Computed values

* silver metagermanate (No. 19), n-type conduction: HSE06 + spin-orbit coupling thermopower at 300 K for a doping level of 1e+18 cm⁻³ -375 μV/K, thermopower at 300 K for a doping level of 1e+19 cm⁻³ -186 μV/K, thermopower at 300 K for a doping level of 1e+20 cm⁻³ -55 μV/K
* PdGeS4 (No. 10), on the lattice of PdGeSe4: rVV10 wavenumber of the lowest-lying optical phonon at the Brillouin zone centre (negative if imaginary) 95.77 cm^-1
* Sr4TeSe3 (No. 13): r2SCAN+rVV10 splitting of the top two valence bands 0.01 eV
* Ca-Rh-Au compound Ca4RhAu (No. 15): DFT-r2SCAN color coordinate L* 80, a* 0.00, colour coordinate b* 7, CIELAB chroma C* 7
* Ga2Al5P4Sb3 (No. 160), +1.5% biaxial strain in the (11-20) plane: DFT-r2SCAN (remark: without LO-TO splitting) highest phonon wavenumber at q = 0 (without LO–TO splitting) 435 cm^-1
* calcium pyroarsenate (No. 2): DFT-r2SCAN E_hull 0.0 meV per atom, atomization energy per atom 4.99 eV atom⁻¹, calculated density 3.97 g/cm^3
* V2WRh9 (P4/mmm): DFT-r2SCAN imaginary dielectric function ε_2 (interband only) at 0.5 eV 25, imaginary dielectric function ε_2 (interband only) at 0.75 eV 49, imaginary dielectric function ε_2 (interband only) at 1 eV 78, imaginary dielectric function ε_2 (interband only) at 1.25 eV 78, imaginary dielectric function ε_2 (interband only) at 1.5 eV 65, imaginary dielectric function ε_2 (interband only) at 2 eV 64
* C2H10F10N2Np2(10-1) (No. 15), terminated by F (out of H2F) over F, 2 H (out of H2F) and F, from the bulk band edges: r2SCAN+rVV10 surface electron affinity (EA) 4.82 eV
* CaHfN2 (calcium hafnium nitride) (No. 59): BLYP average volume per atom 16.4 Å³ per atom
* EuMgSi2O6 (C2/c): DFT-r2SCAN site-resolved magnetic moment (Eu) 6.77 μB
* Co-Pd compound CoPd (No. 62): DFT-PBEsol magnetic moment 1.10 μB/atom [experiment: CoPd (Fm-3m): saturation moment per atom = 1.16 μB (extrapolated to 0 K and infinite field, magnetic induction)]
* MnFeAl12 (Amm2): DFT-r2SCAN average QTAIM atomic volume of Mn 30.0 Å^3, average QTAIM atomic volume of Fe 31.3 Å^3, average QTAIM atomic volume of Al 12.2 Å^3
* MoPdNi2Ge2 (molybdenum palladium nickel germanide) (No. 99): DFT-r2SCAN a 3.607 Å, length of lattice vector c 6.245 Å, calculated density 9.503 g/cm^3, average nearest-neighbor distance 2.424 Å, distance from palladium to the closest atom in its first coordination shell 2.481 Å, maximum distance from Pd to its first-shell neighbors 3.178 Å
* SrTiO3(100) with a TiAlN2(001) [rock salt (100)] overlayer: r2SCAN+rVV10 with HSE06 band edges (remark: this method failed a lab check: a barrier's change between two metals on one substrate) electron injection barrier 0.13 eV, hole injection barrier 3.20 eV
* Co-Cu-Sn compound Co2CuSn (No. 225): DFT-r2SCAN average volume per atom 12.7 Å³ per atom
* La-Sc-Cu compound La2ScCu (No. 99): DFT-HSE06 K_0 39 GPa
* CuPtSb (copper platinum antimonide) (No. 216): DFT-PBEsol formation energy from the elements -0.19 eV atom⁻¹
* LaGaO3(110) with a Ta2C(0001) overlayer: r2SCAN+rVV10 with HSE06 band edges (remark: this method failed a lab check: a barrier's change between two metals on one substrate) electron injection barrier 2.15 eV, hole injection barrier 3.36 eV
* Ga7As5Sb2 (No. 44): HISS calculated largest gap near E_F 0.935 eV, calculated highest occupied to lowest unoccupied eigenvalue gap 0.935 eV
* HfPtS4 (hafnium platinum sulfide) (No. 164), -1% biaxial strain in the (0001) plane: SevenNet-0+D3(BJ) (machine-learned potential) average volume per atom 19.0 Å³ per atom
* gamma-Si3N4 (Fd-3m), interstitial H: DFT-HSE06 (-/+) thermodynamic transition level above the valence band edge 2.95 eV, (-/+) thermodynamic transition level below the conduction band edge 1.80 eV
* glassy Ti0.28Si0.25Zr0.25Ge0.22O2: r2SCAN with HSE06's shift (remark: a learned potential made the glass) calculated Tauc gap 4.47 eV, index of refraction (n) for 633 nm light 1.910
* PtPd3 (Cmmm): DFT-HSE06 D(E) averaged from about 0.2 eV below to about 0.2 eV above E_F 1.351 states/eV per atom, average electron speed at the Fermi level 3.301 10⁵ m/s
* orthorhombic LaInO3 (Pnma), (121) surface: DFT-r2SCAN VBM depth below vacuum 6.01 eV